According to r2SCAN, Rb2AgNp3O12 (space group R-3m) has a volume of the conventional unit cell (hexagonal axes) of 950.9 Å³ and a number of atoms in the cell of 54.
According to r2SCAN+U, Li3Mg2PuO6 (space group C2/m) has a unit cell volume (24 atoms) of 244.3 Å³.
At the rigid-ion Morse (force field) level, CaAl2O4 (space group P21/m) shows a volume of the conventional unit cell (14 atoms) of 143.5 Å³.
According to r2SCAN, Na2AgP (space group P63/mmc) has a volume of the unit cell of 161.4 Å³, a number of atoms in the cell of 8 and a volume per atom of 20.17 Å³.
According to r2SCAN, Pb4ZnF10 (space group I4/mmm) has a cell volume V of 453.3 Å³ and a number of formula units Z of 2.
According to PBEsol, AgSnCl3 (space group R-3) has a unit-cell volume (hexagonal axes, 30 atoms) of 787.0 Å³.
At the r2SCAN level, Sn3Pb3Si2 (space group P3m1) shows a unit cell volume (8 atoms) of 269.2 Å³.
At the PBE level, Cd3HgO4 (space group Pm-3m) shows a unit cell volume of 112.2 Å³, a number of formula units Z of 1 and a volume per atom of 14.03 Å³.
According to r2SCAN+U, Ni2Ga2O5 (space group P4/mmm) has a volume of the conventional unit cell (9 atoms) of 113.8 Å³.
At the CHGNet 0.3.0 (machine-learned potential) level, Sr2RuMnO6 (space group I4/m) (remark: not the ground state) shows a unit cell volume (Z = 2) of 250.3 Å³ and a volume per atom of 12.51 Å³.
At the PBE level, KZnAs (space group P63/mmc) shows a volume of the conventional unit cell of 163.8 Å³ and a number of atoms in the cell of 6.
According to r2SCAN, Li6H2ClF3 (space group Cm) has a unit cell volume (24 atoms) of 236.0 Å³.
At the r2SCAN level, rocksalt scandium monoantimonide (space group Fm-3m) shows a volume of the conventional unit cell (Z = 4) of 203.5 Å³ and a volume per atom of 25.44 Å³.
According to PET-OMat-S (machine-learned potential), InGa2B2N5 (space group P1) has a unit cell volume (20 atoms) of 194.3 Å³.
At the MS-PBEl level, Sc2Pd2HgAu (space group Amm2) shows a unit cell volume (Z = 2) of 216.6 Å³ and a volume per atom of 18.05 Å³.
At the PBE0 level, Na6Si3OS8 (space group P21/c) shows a unit cell volume (Z = 4) of 1608 Å³ and a volume per atom of 22.33 Å³.
At the MEAM (force field) level, Co6FeNi7 (space group P4/mmm) shows a unit cell volume (Z = 1) of 156.6 Å³.
At the r2SCAN level, HoTi2Al (space group I4/mmm) shows a volume of the unit cell (Z = 8) of 662.7 Å³ and a volume per atom of 20.71 Å³.
At the r2SCAN level, PdAu2Zn4 (space group Cmmm) shows a volume of the unit cell (14 atoms) of 227.4 Å³.
According to PET-OMat-S (machine-learned potential), Ni2CuAg (space group Amm2) has a volume of the conventional unit cell (Z = 4) of 203.2 Å³.
At the PBEsol level, Sc3Ta2N3O4 (space group I-4m2) shows a cell volume (Z = 2) of 293.8 Å³.
According to MS1, TiV2Ru (space group F-43m) has a volume of the unit cell (Z = 4) of 222.0 Å³.
At the PET-OMAD-S (machine-learned potential) level, SnC (space group P42/mnm) shows a unit-cell volume of 133.9 Å³, a number of formula units Z of 4 and a volume per atom of 16.74 Å³.
According to r2SCAN, SrGeN2 (space group P212121) has a volume of the conventional unit cell of 228.8 Å³, a number of atoms in the cell of 16 and a volume per atom of 14.30 Å³.